Formula  Space group  Theory  Result
CdHg₂Zn₅Se₈  Pm  PBE  mean electron mass 0.08 electron masses
Be(BF₄)F  I2₁2₁2₁  r²SCAN, of the electrons alone, at long wavelengths  birefringence 0.001; refractive index 1.293
Li₂SrAl  Fm3̄m  PBEsol with the coupling to phonons  Sommerfeld coefficient γ 15.68 mJ/(mol K²)
TiPdSi  Pnma  r2SCAN  energy of formation -0.87 eV per atom